According to r2SCAN meta-GGA, the (001) surface of Ti5CN4 in Immm (ending in half a plane of TiN over TiN, TiN and TiC) has a workfunction of 2.79 eV.

According to r2SCAN meta-GGA, the (101̄2) surface of Zr₂YN₃ in #164 has a workfunction of 1.81 eV.

At the r2SCAN meta-GGA level, the (1 0 1) surface of FeSb₂ in #58 shows a workfunction of 4.66 eV.

According to HSE06 hybrid DFT, a (110) surface slab of Zn₅Sc₄Sr (~7 Å thick, indexed on the ordered crystal's axes, outermost Sr replaced by Ca) has a workfunction of 3.79 eV.

According to r2SCAN meta-GGA, the (1 0 2) surface of Be₂Ni₃Fe in #123 has a workfunction of 4.75 eV.

At the r2SCAN+D4 level, the (0 0 1) surface of TaHfSe in #129 shows a workfunction of 4.00 eV.

At the r2SCAN+rVV10 level, the (0 0 1) surface of Zr₂LiSb₃ in #115 shows a workfunction of 4.50 eV.

According to r2SCAN meta-GGA, the (10-1) surface of Fe3Ir8 in C2/m has a workfunction of 4.57 eV.

According to r2SCAN meta-GGA, the (0 1 0) surface of Pb₅In₄Ca in #65 has a workfunction of 3.80 eV.

According to DFT (PBEsol), the (112̄0) surface of Sn₄CuAu₂Co in #156 (6.2 Å thick) has a workfunction of 4.43 eV.

According to HSE12, the (112̄0) surface of Ni₄MgP₂ in #166 (9.4 Å thick) has a workfunction of 4.76 eV.

According to r2SCAN meta-GGA, the (0 0 1) surface of Ru₂NbMg in #123 (top layer Mg, then Ru) has a workfunction of 3.19 eV.

At the r2SCAN meta-GGA level, the (0 0 1) surface of Ga₂Rh₄MnMg in #123 (top layer half a plane of MgGa, then 2 Rh) shows a workfunction of 3.63 eV.

At the r2SCAN meta-GGA level, the (1 0 3) surface of BePt₂Fe in #123 shows a workfunction of 4.97 eV.

At the r2SCAN meta-GGA level, the (1 0 0) surface of GaPd₃Ca₂Si₄ in #115 (top layer CaPd₂Si₂, then CaPdGaSi₂) shows a workfunction of 4.12 eV.

According to r2SCAN meta-GGA, the (411) surface of Ca3Cu4Zn4 in Immm has a workfunction of 3.27 eV.

According to r2SCAN meta-GGA, the (1 1 1) surface of RuNi₂Ca₄C₅ in #12 has a workfunction of 2.68 eV.

At the HSE06 hybrid DFT level, the (101̄0) surface of Mo₃W₂Ta₄ in #164 (3.9 Å thick) shows a workfunction of 4.23 eV.

According to r2SCAN meta-GGA, the (101̄1) surface of In₃CuAg₃ in #194 (7.6 Å thick) has a workfunction of 4.05 eV.

At the r2SCAN meta-GGA level, the (1 0 0) surface of Ag₃La₂Ca in #123 (top layer CaLa₂, then 3 Ag) shows a workfunction of 2.97 eV.

According to r2SCAN meta-GGA, the (0001) surface of CaIr3Si7 in R-3c (ending in 3 Si over Ir3Si) has a workfunction of 4.90 eV.

At the DFT (PBEsol) level, the (1 1 0) surface of Sn₄CuNiCa₂ in #38 (7.8 Å thick) shows a workfunction of 3.88 eV.

At the r2SCAN meta-GGA level, the (100) surface of Hf2Cr2C3 in C2/m (ending in Hf over Cr) shows a workfunction of 4.12 eV.

At the r2SCAN meta-GGA level, the (1 0 0) surface of C15 Co₂Zr in #227 shows a workfunction of 3.73 eV.

At the optB88-vdW level, the (112̄0) surface of Al₄RhYGe₂ in #166 (4.1 Å thick) shows a workfunction of 4.22 eV.

According to r2SCAN meta-GGA, the (1 0 0) surface of SnAu₂Ho₂ in #136 (top layer 2 Sn, then 2 Au) has a workfunction of 4.49 eV.

At the r2SCAN+SOC level, the (1 0 0) surface of Cu₈Au₂Si in #12 (19.0 Å thick) shows a workfunction of 4.65 eV.

At the r2SCAN meta-GGA level, the (0 0 1) surface of Cu₄MgY₅ in #123 (top layer Mg, then Y) shows a workfunction of 3.35 eV.

At the r2SCAN meta-GGA level, the (110) surface of TiTaN in P2/m shows a workfunction of 3.39 eV.

At the r2SCAN meta-GGA level, the (1 0 1) surface of Pd₂LaSi₂ in #139 (top layer half a plane of La, then Pd) shows a workfunction of 2.63 eV.

At the r2SCAN meta-GGA level, the (303̄1) surface of Pt₅K in #191 shows a workfunction of 4.48 eV.

According to r2SCAN meta-GGA, the (1 1 0) surface of WTa₃ in #65 (top layer TaW, then 2 Ta) has a workfunction of 4.07 eV.